First-principles data

Compound; Space group; Method; Remark; Result
Co2NiFe3; C2/m, No. 12; DFT-LDA; another spin order may be lower; total magnetic moment 11.38 μB per formula unit
LiMn3O6; Cm, No. 8; r2SCAN meta-GGA; -; magnetic moment 0.00 μB/formula unit